Simulation summary

With the Bethe-Salpeter equation (on r2SCAN's bands, from G0W0's gap), we obtain for wolframite-type magnesium tungstate [P2/c] a calculated photon energy of the first bright exciton (counted from G0W0's gap) of 4.40 eV.

Calculations on yttrium oxytungstate [P2/c] (gap: G0W0) with the Bethe-Salpeter equation (on r2SCAN's bands, from G0W0's gap) yield a calculated photon energy of the first bright exciton (counted from G0W0's gap) of 4.43 eV.

With the Bethe-Salpeter equation (on r2SCAN's bands, from G0W0's gap), we obtain for Al$_{4}$As$_{2}$O$_{9}$ [Pbam] (gap: G0W0) a calculated photon energy of the first bright exciton (counted from G0W0's gap) of 5.96 eV.

Calculations on LiNbO$_{2}$F$_{2}$ [I-4m2] (gap: G0W0) with the Bethe-Salpeter equation (on r2SCAN's bands, from G0W0's gap) yield a calculated photon energy of the first bright exciton (counted from G0W0's gap) of 3.98 eV.

With the Bethe-Salpeter equation (on r2SCAN's bands, from G0W0's gap), we obtain for alpha-quartz germanium dioxide [P3$_{1}$21] a calculated photon energy of the first bright exciton (counted from G0W0's gap) of 6.01 eV.

With the Bethe-Salpeter equation (on r2SCAN's bands, from G0W0's gap), we obtain for NaScO$_{2}$ [Fd-3m] (gap: G0W0) a calculated photon energy of the first bright exciton (counted from G0W0's gap) of 6.06 eV.

With the Bethe-Salpeter equation (on r2SCAN's bands, from G0W0's gap), we obtain for ordered Hf$_{0.75}$Ti$_{0.25}$O$_{2}$ [P2] (gap: G0W0) a calculated photon energy of the first bright exciton (counted from G0W0's gap) of 4.78 eV.

Calculations on KH$_{4}$ClF$_{4}$ [I-42m] (gap: G0W0) with the Bethe-Salpeter equation (on r2SCAN's bands, from G0W0's gap) yield a calculated photon energy of the first bright exciton (counted from G0W0's gap) of 8.52 eV.

With the Bethe-Salpeter equation (on r2SCAN's bands, from G0W0's gap), we obtain for magnesium metaborate [P2$_{1}$/c] (gap: G0W0) a calculated photon energy of the first bright exciton (counted from G0W0's gap) of 8.93 eV.

Calculations on VSbO4 [Pnna] (gap: G0W0) with the Bethe-Salpeter equation (on r2SCAN's bands, from G0W0's gap) yield a calculated photon energy of the first bright exciton (counted from G0W0's gap) of 2.78 eV.

With the Bethe-Salpeter equation (on r2SCAN's bands, from G0W0's gap), we obtain for lithium metagermanate [Cmc2$_{1}$] a calculated photon energy of the first bright exciton (counted from G0W0's gap) of 6.17 eV.